{"formula": "Ni2Rh3", "sg": "P21/m", "xc": "r²SCAN", "net magnetisation [μB per formula unit]": 5.29}
{"formula": "rutile TiO2", "sg": "P42/mnm", "xc": "r²SCAN", "net magnetisation [μB per formula unit]": 0.00}
{"formula": "TaOs₆Ir₃", "sg": "R3m", "xc": "r²SCAN", "net magnetisation [μB per formula unit]": 0.00}
{"formula": "Ca₅Ni₉P₇", "sg": "P-6", "xc": "r2SCAN+rVV10", "net magnetisation [μB per formula unit]": 0.00}
{"formula": "Ca4GeSi", "sg": "Pmc21", "xc": "r²SCAN", "net magnetisation [μB per formula unit]": 0.00}
{"formula": "Si₂PH", "sg": "Pnma", "xc": "r²SCAN", "net magnetisation [μB per formula unit]": 0.00}
{"formula": "LiZrON", "sg": "Pmmn", "xc": "r2SCAN+rVV10", "net magnetisation [μB per formula unit]": 0.00}
{"formula": "Ta₁₀PdAu₉N₈", "sg": "Pmm2", "xc": "r²SCAN", "net magnetisation [μB per formula unit]": 0.00}